DFT results

We ran r²SCAN on ZrV2Ru3 (space group P4/mmm) and found that its B_0 is 224 GPa.
We ran r²SCAN on a neutral Pd vacancy in SrPd3O4 (space group Pm-3n) (Pd-rich) and found that its energy of formation is 1.58 eV.
When a native nitrogen interstitial in Sr5Ti2N6 (space group C2/c) is calculated with r²SCAN with HSE06 band edges, the transition level ε(+/0) measured from the VBM is 0.67 eV, the transition level ε(+/0) measured down from the CBM is 1.92 eV, the transition level ε(0/−) measured from the VBM is 1.62 eV, the transition level ε(0/−) measured down from the CBM is 0.97 eV, the transition level ε(−/3−) measured from the VBM is 2.22 eV and the transition level ε(−/3−) measured down from the CBM is 0.37 eV.
When barylite (BaBe2Si2O7) (space group Pnma) is calculated with r²SCAN + SOC, the spin-splitting energy ΔE (VB) is 0.00 meV, the coefficient α of the SOC-induced valence-band spin splitting is 0.00 eV Å, the conduction-band spin splitting Δ_c is 0.00 meV and the conduction band spin splitting parameter α_c is 0.00 eV Å.
We ran r²SCAN on CaBi2S2F4 (space group I4/mmm) and found that its main component V_zz of the EFG tensor at F is -2.27 ×10²¹ V/m² and its quadrupole asymmetry parameter for fluorine is 0.31.
When MoPt2Ge3 (space group Pmc21) is calculated with r²SCAN, the unscreened plasma energy of the conduction electrons is 3.40 eV, the smallest principal Drude plasma energy ħω_p is 2.47 eV, the ħω of the lowest plasmon is 19.88 eV, the α_s (opaque sample) is 51 %, the fraction of daylight transmitted by a 10-nm-thick film is 22 % and the spectral width of the indefinite-permittivity range is 0.00 eV.
When PbAl2O4 (120) (space group Ama2) (terminated by a half-occupied layer of O over O and Al) is calculated with r²SCAN, the filled surface-state level above E_v is 1.35 eV, the unoccupied surface-state position below the conduction band edge is 0.49 eV and the isotropic surface stress f (tensile positive) is -1.0 N/m.
When Pd5CuZn2 (space group Pbam) is calculated with r²SCAN, the mean atomic volume is 14.1 Å3/atom.
When electrons in In3AlSb4 (space group P-43m) is calculated with HSE06 + SOC, the maximum power factor divided by relaxation time at room temperature with a Seebeck coefficient magnitude of at least 100 μV/K is 0.76 ×10¹⁰ W/(m K² s).
We ran r²SCAN on Mg3RhPd2Ga3 (space group P-62m) and found that its main component V_zz of the EFG tensor at Mg is -0.63 ×10²¹ V/m², its quadrupole asymmetry parameter for magnesium is 0.41, its absolute value of eQV_zz/h at the magnesium nucleus is 3.05 MHz, its highest nuclear quadrupole resonance frequency of magnesium is 0.889 MHz, its main component V_zz of the EFG tensor at Rh is 4.61 ×10²¹ V/m² and its quadrupole asymmetry parameter for rhodium is 0.00.
When the In0.6875Al0.3125As0.6875P0.3125–InP heterointerface, strained to InP (001) is calculated with HSE06 + SOC, the electron barrier from In0.6875Al0.3125As0.6875P0.3125 into InP is -0.103 eV, the hole barrier from In0.6875Al0.3125As0.6875P0.3125 into InP is 0.179 eV, the theoretical energy gap of In0.6875Al0.3125As0.6875P0.3125 is 1.308 eV and the theoretical energy gap of InP is 1.384 eV.
When holes in Bi2GeSe4 (space group R3m) is calculated with r²SCAN + SOC (remark: The undoped crystal's own electrons and holes change the coefficient by 10 μV/K or more up to 10¹⁹ per cm³ at 300 K, up to 10²⁰ at 600 K and up to 10²⁰ at 900 K, and the second set's often at heavier doping and lower temperature too. Those values, of which some even have their sign reversed, hang on the overlap, and on giving electrons and holes the same relaxation time. r2SCAN can close a real gap. HSE06 gives these bands a gap of 0.03 eV), the Seebeck coefficient S at T = 600 K and doping concentration 1e+18 cm⁻³ is 23 μV/K, the Seebeck coefficient S at T = 600 K and doping concentration 1e+19 cm⁻³ is 35 μV/K, the Seebeck coefficient S at T = 600 K and doping concentration 1e+20 cm⁻³ is 103 μV/K and the Seebeck coefficient S at T = 600 K and doping concentration 1e+21 cm⁻³ is 53 μV/K.